DFT results

Task: estimate the r2SCAN+rVV10 result for Ba2Pt4Bi3Sb (space group P-4m2).
Answer: reflectance at 450 nm 40 %, reflectance at 550 nm 44 %, reflectance at 633 nm 53 % and reflectance at 650 nm 53 %

When Se2Si (phase not stated) is measured, the formation enthalpy is -177.6 kJ/mol (single crystal, 298.15 K, fluorine combustion calorimetry).
Task: estimate the r2SCAN+rVV10 result for Se₂Si (space group P2₁/c, No. 14).
Answer: formation energy per atom -0.5 eV/atom